Calculations on LiWF5 [C2/c] with r2SCAN+U yield a unit cell volume of 392.8 Å³ and a number of formula units Z of 4.
With vdW-DF-cx, we obtain for orthorhombic Sr2Co2O5 [Ima2] a unit cell volume of 459.0 Å³ and a number of atoms in the cell of 36.
With SevenNet-l3i5 (machine-learned potential), we obtain for rhombohedral sodium yttrium sulfide [R-3m] a cell volume V (hexagonal axes) of 276.4 Å³ and a number of formula units Z of 3.
With SevenNet-l3i5 (machine-learned potential), we obtain for AlB2-type zirconium diboride [P6/mmm] a unit cell volume of 31.08 Å³, a number of formula units Z of 1 and a volume per atom of 10.36 Å³.